Computed values

CaAlO2 (P1) / DFT (r2SCAN) / unit-cell volume (76 atoms) 974.3 Å³ / volume per atom 12.82 Å³
MgNa2SSe3Sn (Cm) / PET-OMAD-S (machine-learned potential) / unit-cell volume 458.1 Å³ / number of atoms in the cell 16 / volume per atom 28.63 Å³
hafnium carbide Hf5C2 (P6_3/mmc) / DFT (r2SCAN) / unit-cell volume (Z = 2) 241.1 Å³
Ge2Hf3Si2Zr (Pmm2) / PET-OMat-S (machine-learned potential) / unit-cell volume 147.8 Å³ / number of atoms in the cell 8 / volume per atom 18.47 Å³
barium niobium oxide Ba4Nb2O9 (P321) / hybrid DFT (HSE06) / unit-cell volume 774.5 Å³ / number of formula units Z 3
Li3Ni5O10 (P1) / r2SCAN+U / unit-cell volume 165.4 Å³ / number of atoms in the cell 18
MoP3S2 (P-3m1) / r2SCAN+rVV10 / unit-cell volume (Z = 2) 234.8 Å³ / volume per atom 19.57 Å³
C14H12N2S4 (P-1) / rVV10 / unit-cell volume (Z = 1) 351.3 Å³
intermetallic Sc3Tl (P6_3/mmc) / DFT (r2SCAN) / unit-cell volume 184.6 Å³ / number of formula units Z 2
lead manganese tungsten oxide PbMnWO6 (P312) / DFT (PBEsol) / unit-cell volume (Z = 1) 118.9 Å³
hafnium titanium nitride Hf4TiN5 (I4/m) / DFT (r2SCAN) / unit-cell volume 225.2 Å³ / number of formula units Z 2 / volume per atom 11.26 Å³
iron rhenium oxide FeRe2O6 (P4_2/mnm) / DFT (r2SCAN) / unit-cell volume (Z = 2) 189.7 Å³
rubidium lithium platinum oxide Rb3LiPtO4 (C2/c) / DFT (r2SCAN) / unit-cell volume 647.3 Å³ / number of formula units Z 4
HNaO4Sc2 (P-3m1) / DFT (r2SCAN) / unit-cell volume (8 atoms) 86.56 Å³
Ca4Cl3I5 (Cm) / r2SCAN+D3(BJ) / unit-cell volume 870.9 Å³ / number of formula units Z 2 / volume per atom 36.29 Å³
iridium molybdenum oxide IrMoO6 (P2_1/c) / DFT (r2SCAN) / unit-cell volume 203.4 Å³ / number of atoms in the cell 16 / volume per atom 12.71 Å³
vanadium boride V2B (I4/mcm) / DFT (r2SCAN) / unit-cell volume 124.8 Å³ / number of atoms in the cell 12
PtSSe (P3m1) / PBE+D3(BJ) / unit-cell volume 118.2 Å³ / number of atoms in the cell 6
Cd2GeO6Si (P2_1/c) / DFT (PBEsol) / unit-cell volume 195.8 Å³ / number of formula units Z 2
Hf4N2AsS (P-6m2) / DFT (r2SCAN) / unit-cell volume (8 atoms) 117.4 Å³ / volume per atom 14.68 Å³
calcium silver phosphide CaAg4P2 (R-3m) / PET-MAD-S 1.6 (machine-learned potential) / unit-cell volume (hexagonal axes, Z = 3) 397.7 Å³ / volume per atom 18.94 Å³
MnFeSnSe3 (R3m) / r2SCAN+rVV10 / unit-cell volume (hexagonal axes) 450.9 Å³ / number of atoms in the cell 18 / volume per atom 25.05 Å³
MgSe (magnesium selenide) (P4_2/mnm) / PET-MAD-S 1.6+D3(BJ) (machine-learned potential) / unit-cell volume (8 atoms) 216.3 Å³ / volume per atom 27.03 Å³
gallium aluminum phosphide GaAl2P3 (P3m1) / DFT (PBE) / unit-cell volume (Z = 1) 125.2 Å³ / volume per atom 20.86 Å³